DFT results

1. Ti$_3$NbC$_4$ (No. 65): r²SCAN vibrational entropy (50 K) 2.4 J/(mol K), vibrational entropy (100 K) 16.0 J/(mol K), vibrational entropy (200 K) 62.4 J/(mol K), vibrational entropy (298 K) 110.4 J/(mol K), vibrational entropy (600 K) 224.0 J/(mol K), vibrational entropy (1000 K) 320.0 J/(mol K)
2. CaZrZn$_{17}$ (No. 160): r²SCAN energy above hull 19 meV/atom, cohesive energy 1.92 eV/atom, states at Fermi level 0.23 per eV per atom, unenhanced Sommerfeld coefficient 10.5 mJ/(mol K²), density 7.15 g/cm³
3. CoNi (No. 12): PBEsol+DMFT electronic heat capacity coefficient γ 40.60 mJ/(mol K²)
4. NiAg4Al5 (P3m1): PBEsol+DMFT electronic heat capacity coefficient γ 7.72 mJ/(mol K²)
5. Hf$_2$ZrGeO$_8$ (No. 121): r2SCAN, harmonic, at constant volume harmonic heat capacity at 298 K by r2SCAN 220 J/(mol K)
6. Sc$_2$Ni$_2$Te (No. 187): PBEsol+DMFT electronic heat capacity coefficient γ 11.230 mJ/(mol K²)
7. L12 TiIr$_3$ (No. 221), pressurized to 2 GPa: PBEsol+DMFT electronic heat capacity coefficient γ 6.892 mJ/(mol K²)
8. CoHf4S8 (C2/m): r²SCAN energy above hull 45 meV/atom, cohesive energy 5.76 eV/atom, states at Fermi level 0.30 per eV per atom, unenhanced Sommerfeld coefficient 9.2 mJ/(mol K²), density 6.55 g/cm³, formation energy with spin-orbit coupling -1.618 eV/atom
9. Rb2Nb3Cl9 (C2/m): r2SCAN+rVV10 vibrational entropy (50 K) 67 J/(mol K), vibrational entropy (100 K) 174 J/(mol K), vibrational entropy (200 K) 351 J/(mol K), vibrational entropy (298 K) 476 J/(mol K), vibrational entropy (600 K) 710 J/(mol K), vibrational entropy (1000 K) 886 J/(mol K)
10. Mg31TlGe16 (I-43m), element: Tl: a learned potential, harmonic, on a structure that the potential relaxed and DFT didn't ratio of the lowest phonon gap's upper edge to its lower (1 if there is no gap) by a learned potential 1, zero-point energy by a learned potential 35.0 meV per atom, vibrational entropy at 298 K by a learned potential 1445 J/(mol K), mean frequency of Tl's vibrations by a learned potential 71 cm⁻¹, root-mean-square displacement of Tl along one axis at 298 K by a learned potential 0.101 Å
11. SrPtZn$_{11}$ (No. 12): r²SCAN energy above hull 70 meV/atom, cohesive energy 2.07 eV/atom, states at Fermi level 0.33 per eV per atom, unenhanced Sommerfeld coefficient 10.1 mJ/(mol K²), density 8.00 g/cm³, formation energy with spin-orbit coupling -0.241 eV/atom
12. La$_6$AgZn$_3$ (No. 11): r²SCAN energy above hull 39 meV/atom, cohesive energy 3.31 eV/atom, states at Fermi level 0.95 per eV per atom, unenhanced Sommerfeld coefficient 22.4 mJ/(mol K²), density 6.72 g/cm³
13. Cs$_2$Rb$_3$KI$_6$ (No. 12): r2SCAN+rVV10 isochoric heat capacity (50 K) 230 J/(mol K), isochoric heat capacity (100 K) 280 J/(mol K), isochoric heat capacity (200 K) 294 J/(mol K), isochoric heat capacity (298 K) 296 J/(mol K), isochoric heat capacity (600 K) 299 J/(mol K), isochoric heat capacity (1000 K) 299 J/(mol K)
14. Mg3Cu2 (P-3m1): r²SCAN energy above hull 101 meV/atom, cohesive energy 2.58 eV/atom, states at Fermi level 0.46 per eV per atom, unenhanced Sommerfeld coefficient 5.40 mJ/(mol K²), density 3.69 g/cm³
15. Tl$_4$AgNp$_3$O$_{12}$ (No. 229): r2SCAN+U energy above hull 48 meV/atom, states at Fermi level 0.28 per eV per atom, unenhanced Sommerfeld coefficient 13.0 mJ/(mol K²), density 9.51 g/cm³, states at Fermi level with spin-orbit coupling 0.26 per eV per atom
16. Y$_3$PtAl$_3$Si$_2$ (No. 189): r²SCAN energy above hull 0.0 meV/atom, cohesive energy 5.18 eV/atom, states at Fermi level 0.41 per eV per atom, unenhanced Sommerfeld coefficient 8.64 mJ/(mol K²), density 5.71 g/cm³, formation energy with spin-orbit coupling -0.941 eV/atom
17. ZrPdCu$_2$ (No. 59): r²SCAN energy above hull 51 meV/atom, cohesive energy 4.77 eV/atom, states at Fermi level 0.46 per eV per atom, unenhanced Sommerfeld coefficient 4.32 mJ/(mol K²), density 9.05 g/cm³
18. Mg$_4$CrPd$_{15}$ (No. 123): r²SCAN energy above hull 6 meV/atom, cohesive energy 3.99 eV/atom, states at Fermi level 0.94 per eV per atom, unenhanced Sommerfeld coefficient 44.4 mJ/(mol K²), density 9.59 g/cm³
19. CaSO4 (P6222): r²SCAN isochoric heat capacity (50 K) 18.0 J/(mol K), isochoric heat capacity (100 K) 47.4 J/(mol K), isochoric heat capacity (200 K) 79.2 J/(mol K), isochoric heat capacity (298 K) 98.4 J/(mol K), isochoric heat capacity (600 K) 128.4 J/(mol K), isochoric heat capacity (1000 K) 141.0 J/(mol K); vs expt.: heat capacity = 99.6 J/(mol K) (soluble β, 298.15 K)
20. Zn2PdO4 (Imma): r²SCAN isochoric heat capacity (50 K) 18.9 J/(mol K), isochoric heat capacity (100 K) 52.5 J/(mol K), isochoric heat capacity (200 K) 105.0 J/(mol K), isochoric heat capacity (298 K) 133.7 J/(mol K), isochoric heat capacity (600 K) 162.4 J/(mol K), isochoric heat capacity (1000 K) 170.1 J/(mol K)
21. BaMgAgAl$_2$ (No. 44): r²SCAN energy above hull 36 meV/atom, cohesive energy 2.99 eV/atom, states at Fermi level 0.47 per eV per atom, unenhanced Sommerfeld coefficient 5.50 mJ/(mol K²), density 4.29 g/cm³
22. Sr$_5$CaAg$_6$ (No. 71): r²SCAN energy above hull 62 meV/atom, cohesive energy 2.59 eV/atom, states at Fermi level 0.83 per eV per atom, unenhanced Sommerfeld coefficient 23.4 mJ/(mol K²), density 5.40 g/cm³
23. hexagonal chromium disilicide (CrSi2): PET-OMAD-S (machine-learned potential) entropy at 298.15 K 53.76 J/(mol K); vs expt.: standard entropy = 58.6 J/(mol K) (298 K)
24. MgSe2O7 (P-1): r²SCAN vibrational entropy (50 K) 19 J/(mol K), vibrational entropy (100 K) 59 J/(mol K), vibrational entropy (200 K) 136 J/(mol K), vibrational entropy (298 K) 201 J/(mol K), vibrational entropy (600 K) 342 J/(mol K), vibrational entropy (1000 K) 461 J/(mol K)